crystal; space group; functional; result; measured
FeVO4·H2O; P-1; r2SCAN+U; "energy above the hull (EAH) 0.0 meV atom⁻¹; crystallographic density Dx 3.28 g/cm^3"; density 3.28 g/cm³ (schubnelite)
Li2Ag4P6O18·2H2O; P-1; r²SCAN; "energy above the hull (EAH) 15 meV atom⁻¹; cohesive energy 4.61 eV per atom; crystallographic density Dx 3.67 g/cm^3"; -
RbBeP; C2/m; r2SCAN+rVV10; "energy above the hull (EAH) 0.0 meV atom⁻¹; cohesive energy 3.34 eV per atom; crystallographic density Dx 2.87 g/cm^3"; -
C6H15N3OP2; P-3; r2SCAN+rVV10; "energy above the hull (EAH) 193 meV atom⁻¹; cohesive energy 4.12 eV per atom; crystallographic density Dx 1.47 g/cm^3"; -
K3TiCl6; P21/c; r2SCAN+U+rVV10; "energy above the hull (EAH) 0.0 meV atom⁻¹; crystallographic density Dx 2.36 g/cm^3"; -
SrMn(PO4)2; P-1; r2SCAN+U; "energy above the hull (EAH) 100 meV atom⁻¹; crystallographic density Dx 3.68 g/cm^3"; -
Cs4PCl; R-3m; r2SCAN+rVV10; "energy above the hull (EAH) 58 meV atom⁻¹; cohesive energy 2.28 eV per atom; crystallographic density Dx 3.50 g/cm^3"; -
RbSH·H2O; Cmc21; r2SCAN+rVV10; "energy above the hull (EAH) 14 meV atom⁻¹; cohesive energy 3.28 eV per atom; crystallographic density Dx 2.37 g/cm^3"; -
CaNi2(PO4)2; R-3; r2SCAN+U; "energy above the hull (EAH) 42 meV atom⁻¹; crystallographic density Dx 4.17 g/cm^3"; -
K2RuF8; C2/m; r²SCAN; "energy above the hull (EAH) 31 meV atom⁻¹; cohesive energy 3.63 eV per atom; crystallographic density Dx 2.81 g/cm^3"; -
CePuMn2As2O2; P4mm; r²SCAN; "energy above the hull (EAH) 0.0 meV atom⁻¹; cohesive energy 5.19 eV per atom; crystallographic density Dx 7.71 g/cm^3"; -
BiMgSe2I; C2/m; r2SCAN+rVV10; "energy above the hull (EAH) 0.0 meV atom⁻¹; cohesive energy 3.14 eV per atom; crystallographic density Dx 6.15 g/cm^3; heat of formation with spin-orbit effects included -0.840 eV per atom"; -